Computed values

Mn$_{2}$MoSn in I4/mmm
functional: r2SCAN
unit-cell volume: 126.9 Å³
number of atoms in the cell: 8
volume per atom: 15.86 Å³

LaNi$_{3}$As$_{2}$ in C2/m
functional: r2SCAN
unit-cell volume: 388.3 Å³
number of formula units Z: 4

anatase-type zirconia
functional: PBE
conventional cell volume (12 atoms): 175.9 Å³

ordered Ta$_{0.5}$Nb$_{0.5}$Ni in P4/mmm
functional: LDA
conventional cell volume: 54.33 Å³
number of atoms in the cell: 4
volume per atom: 13.58 Å³

Cs$_{2}$CoCrS$_{4}$ in C2
functional: r2SCAN+rVV10
volume of the conventional unit cell (Z = 2): 453.0 Å³
volume per atom: 28.31 Å³

BaSrOsRhO$_{6}$ in R3
functional: PBEsol
unit cell volume (hexagonal axes, 30 atoms): 376.5 Å³

GaAlAs$_{2}$ in P3m1
functional: GFN1-xTB (tight binding)
unit cell volume: 91.21 Å³
number of formula units Z: 1
volume per atom: 22.80 Å³

SrPbZr$_{2}$O$_{6}$ in P4/mmm
functional: PBE
unit cell volume: 146.1 Å³
number of formula units Z: 1

Nb2MoAlC2 in P63mc
functional: PET-OMAD-S (machine-learned potential)
unit cell volume (12 atoms): 153.7 Å³
volume per atom: 12.81 Å³

TlGeTe in R$\bar{3}$m
functional: r2SCAN+rVV10
unit cell volume (hexagonal axes): 571.5 Å³
number of atoms in the cell: 18
volume per atom: 31.75 Å³

MoCoSi in F-43m
functional: SevenNet-0 (machine-learned potential)
volume of the unit cell: 168.9 Å³
number of atoms in the cell: 12

Sc2Co2Zn in Immm
functional: r2SCAN
cell volume V: 155.8 Å³
number of formula units Z: 2
volume per atom: 15.58 Å³

antifluorite Na2S in Fm-3m
functional: optB86b-vdW
volume of the conventional unit cell (Z = 4): 277.3 Å³

GaBSb2 in R3m
functional: PBEsol
unit cell volume (hexagonal axes, 12 atoms): 276.0 Å³

Li$_{3}$CuTa$_{8}$O$_{22}$ in R3
functional: r2SCANh
unit cell volume (hexagonal axes, 102 atoms): 1217 Å³

Ca2Hg2FeO5 in C2/m
functional: r2SCAN+U
conventional cell volume: 628.0 Å³
number of formula units Z: 4
volume per atom: 15.70 Å³

Pt$_{4}$NiAl$_{2}$Si$_{3}$ in Amm2
functional: PBEsol
unit cell volume (20 atoms): 274.1 Å³
volume per atom: 13.70 Å³

LaCuTc$_{2}$O$_{6}$ in P4$_{2}$/nmc
functional: r2SCAN+U
unit-cell volume: 464.8 Å³
number of atoms in the cell: 40

FePt$_{2}$Ni in C2/m
functional: PBE
volume of the unit cell (Z = 2): 110.0 Å³

cubic antiperovskite rubidium auride oxide
functional: r2SCAN
unit cell volume (5 atoms): 167.8 Å³

CaAl2Si2 in P-3m1
functional: SevenNet-l3i5 (machine-learned potential)
volume of the unit cell (5 atoms): 106.1 Å³

palmierite-type Ba$_{3}$Nb$_{2}$O$_{8}$
functional: r2SCAN
unit cell volume (hexagonal axes): 678.9 Å³
number of formula units Z: 3

AgYSe$_{2}$ in P3m1
functional: SevenNet-l3i5 (machine-learned potential)
cell volume (4 atoms): 115.2 Å³
volume per atom: 28.81 Å³

silver iodate in Pca2$_{1}$
functional: SCAN
conventional cell volume: 616.8 Å³
number of atoms in the cell: 40
volume per atom: 15.42 Å³

Ce4AuN4Br3 in Amm2
functional: r2SCAN
unit-cell volume: 485.0 Å³
number of formula units Z: 2

LiLu2RuO6 in P21/c
functional: HISS
cell volume V: 217.0 Å³
number of formula units Z: 2
volume per atom: 10.85 Å³

InGa$_{2}$Sb$_{3}$ in Cmc2$_{1}$
functional: MACE-MPA-0 (machine-learned potential)
unit cell volume (Z = 4): 760.8 Å³
volume per atom: 31.70 Å³

HfTiO4 in I-4m2
functional: PBEsol+U
unit-cell volume: 152.3 Å³
number of atoms in the cell: 12

Sr$_{2}$Ir$_{3}$Ge$_{3}$ in P6$_{3}$/mcm
functional: r2SCAN+rVV10
unit cell volume (Z = 2): 383.5 Å³

ordered Ga$_{0.5}$Al$_{1.5}$Se$_{3}$ in P6
functional: r2SCAN
cell volume: 3055 Å³
number of atoms in the cell: 60

FeAuSi$_{2}$ in P2/c
functional: r2SCAN
conventional cell volume (80 atoms): 1094 Å³

TiTaC$_{2}$ in I4$_{1}$/amd
functional: r2SCAN
unit cell volume: 170.4 Å³
number of formula units Z: 4